DFT results

CaVF$_{7}$ [P2$_{1}$/m, #11] by r2SCAN → bulk over shear modulus 2.82, longitudinal sound speed 4.56 km/s, transverse sound speed 2.24 km/s, mean sound speed 2.51 km/s, Debye temperature 326 K, minimum lattice thermal conductivity 0.96 W/(m K)